Simulation summary

Cd2Hg2SiGeSe8 (space group C2, no. 5) was studied in PBEsol, where its conventional cell volume equals 719.1 Å³ and its number of formula units Z equals 2.

Within SevenNet-l3i5 (machine-learned potential), alpha-germanium telluride (space group R3m, no. 160) is found to have a cell volume V (hexagonal axes) of 170.6 Å³ and a number of atoms in the cell of 6.

Within r2SCAN, SrRu2GeAs (space group Cm) is found to have a volume of the unit cell (30 atoms) of 579.5 Å³.

PdNb2S4Se2 (space group C2/m) was studied in r2SCAN+D3(BJ), where its conventional cell volume (18 atoms) equals 362.2 Å³ and its volume per atom equals 20.12 Å³.

Within r2SCAN+D3(BJ), BiSb3Se4Cl4 (space group Cm, no. 8) is found to have a volume of the unit cell of 703.8 Å³ and a number of atoms in the cell of 24.

Within r2SCAN+U+rVV10, ScVCl6 (space group C2/c, no. 15) is found to have a cell volume (32 atoms) of 778.9 Å³ and a volume per atom of 24.34 Å³.

Within r2SCAN+U, CaCo(CO3)2 (space group R-3, no. 148) is found to have a cell volume V (hexagonal axes) of 321.9 Å³ and a number of atoms in the cell of 30.

Er2NiRuSn2SiTe (space group P4/nmm, no. 129) was studied in r2SCAN, where its unit cell volume equals 338.1 Å³ and its number of formula units Z equals 2.

Within PBEsol, Zr6N6TeS2 (space group P-31m, no. 162) is found to have a unit cell volume of 225.2 Å³, a number of formula units Z of 1 and a volume per atom of 15.01 Å³.

Within PBE, Hf2Au3In3 (space group Amm2, no. 38) is found to have a unit cell volume (Z = 2) of 327.6 Å³.

TaFeIr6 (space group Pmma, no. 51) was studied in PET-OMat-S (machine-learned potential) (remark: not the ground state), where its unit-cell volume equals 233.8 Å³ and its number of atoms in the cell equals 16.

Within PET-OMat-S (machine-learned potential), GaAl4N2As3 (space group R3m, no. 160) is found to have a volume of the unit cell (hexagonal axes) of 537.7 Å³, a number of atoms in the cell of 30 and a volume per atom of 17.92 Å³.

Ge2ZnO3 (space group P21/m, no. 11) was studied in LDA, where its volume of the conventional unit cell equals 158.1 Å³ and its number of formula units Z equals 2.

Within PBEsol, CoNiCu (space group I4mm, no. 107) is found to have a volume of the conventional unit cell of 64.25 Å³ and a number of atoms in the cell of 6.

Within PBEsol, HfNbPt14 (space group Cmmm, no. 65) is found to have a cell volume V (32 atoms) of 490.4 Å³.

Bi2PdO4 (space group P21/c, no. 14) was studied in r2SCAN+rVV10, where its cell volume (Z = 2) equals 210.0 Å³.

Within r2SCAN, CsCuF5 (space group P4/mmm) is found to have a conventional cell volume (7 atoms) of 127.0 Å³.

Zr2TcCo (space group Fm-3m, no. 225) was studied in r2SCAN, where its cell volume V (Z = 4) equals 273.1 Å³ and its volume per atom equals 17.07 Å³.

LaCuSi (space group P63/mmc, no. 194) was studied in MACE-MPA-0 (machine-learned potential), where its unit cell volume (Z = 2) equals 130.1 Å³.

Within PBE, Sr2MnCoO6 (space group P4/mmm, no. 123) is found to have a unit cell volume (10 atoms) of 113.2 Å³ and a volume per atom of 11.32 Å³.

BaTi4Cu2 (space group P42/mnm) was studied in r2SCAN, where its conventional cell volume equals 283.8 Å³ and its number of formula units Z equals 2.

VWN2 (space group Pbcm) was studied in r2SCAN, where its cell volume (16 atoms) equals 157.1 Å³ and its volume per atom equals 9.820 Å³.

K2TaBr4I2 (space group I4/mmm, no. 139) was studied in TM, where its unit-cell volume (Z = 2) equals 601.1 Å³.

MnNiO2 (space group I41/amd, no. 141) was studied in PBE, where its cell volume V equals 161.0 Å³ and its number of atoms in the cell equals 16.

Within r2SCAN+rVV10, Mn12As3PTe6 (space group Cm) is found to have a volume of the conventional unit cell (Z = 2) of 1058 Å³ and a volume per atom of 24.04 Å³.

Nb7Ge (space group Pm-3, no. 200) was studied in PET-OMat-S (machine-learned potential), where its cell volume (8 atoms) equals 145.0 Å³ and its volume per atom equals 18.12 Å³.

Hf3VCN3 (space group Pmmm) was studied in PBEsol, where its cell volume equals 88.21 Å³ and its number of atoms in the cell equals 8.

VWRhIr (space group I-4m2) was studied in r2SCAN, where its volume of the conventional unit cell (Z = 2) equals 113.2 Å³.

Ti2Ni2Ga (space group Cmmm, no. 65) was studied in PBEsol, where its unit cell volume (Z = 2) equals 135.5 Å³.

marcasite FeTe2 (space group Pnnm) was studied in SevenNet-l3i5 (machine-learned potential), where its volume of the conventional unit cell (6 atoms) equals 128.0 Å³.

Within PBEsol, cubic sodium magnesium fluoride is found to have a cell volume of 59.23 Å³, a number of atoms in the cell of 5 and a volume per atom of 11.85 Å³.

Within MACE-MPA-0 (machine-learned potential), ordered In0.4Sc0.6N (space group C2/m, no. 12) is found to have a conventional cell volume (20 atoms) of 240.7 Å³.